Calculated properties

- SrGeIrO6 [P-31c], at 300 K: r²SCAN lattice thermal conductivity 6.9 W/(m K), isotopically pure κ$_{ph}$ 6.9 W/(m K), κ$_{lat}$ (grain size 100 nm) 4.6 W/(m K), lattice thermal diffusivity 3.0 mm²/s, ρc_v 2.30 MJ/(m³ K), heat-capacity-weighted anharmonic phonon linewidth as a percentage of frequency 1.3
- NiSiSe3 [C2/m], at 600 K: r2SCAN+rVV10 κ$_L$ along a 0.51 W/(m K), κ$_L$ along b 12 W/(m K), κ$_{ph}$ ∥ c 0.58 W/(m K)
- zinc tin arsenide (ZnSnAs$_2$) [No. 160], for T = 300 K: r2SCAN+rVV10 lattice thermal conductivity 15 W/(m K), isotopically pure κ$_{ph}$ 16 W/(m K), κ$_{lat}$ (grain size 100 nm) 6.5 W/(m K), lattice thermal diffusivity 9.6 mm²/s, ρc_v 1.57 MJ/(m³ K), heat-capacity-weighted anharmonic phonon linewidth as a percentage of frequency 1.2; vs lab value: ZnSnAs2 (chalcopyrite, I-42d): thermal conductivity 15 W/(m K) (300 K)
- strontium aluminum phosphide (Sr$_3$AlP$_3$) [No. 64], for T = 300 K: r2SCAN+rVV10 lattice thermal conductivity 2.6 W/(m K), isotopically pure κ$_{ph}$ 2.6 W/(m K), κ$_{lat}$ (grain size 100 nm) 1.5 W/(m K), lattice thermal diffusivity 1.8 mm²/s, ρc_v 1.44 MJ/(m³ K), heat-capacity-weighted anharmonic phonon linewidth as a percentage of frequency 2.1
- bismuth nickel iron oxide (BiNi$_2$FeO$_6$) [No. 146], for T = 600 K: r2SCAN+U κ$_L$ along a 4.5 W/(m K), κ$_L$ along b 4.5 W/(m K), κ$_{ph}$ ∥ c 4.6 W/(m K)
- Ca2Si5N8 [Cc], at 300 K: r²SCAN κ$_L$ along a 7.1 W/(m K), κ$_L$ along b 4.5 W/(m K), κ$_{ph}$ ∥ c 7.4 W/(m K)
- Sr$_6$N$_2$Te$_3$ [No. 139], for T = 300 K: r2SCAN+rVV10 lattice thermal conductivity 2.1 W/(m K), isotopically pure κ$_{ph}$ 2.2 W/(m K), κ$_{lat}$ (grain size 100 nm) 1.7 W/(m K), lattice thermal diffusivity 1.7 mm²/s, ρc_v 1.28 MJ/(m³ K), heat-capacity-weighted anharmonic phonon linewidth as a percentage of frequency 2.5
- Y2ZnTiO6 [R3], at 300 K: r²SCAN κ$_L$ along a 5.3 W/(m K), κ$_L$ along b 5.3 W/(m K), κ$_{ph}$ ∥ c 4.6 W/(m K)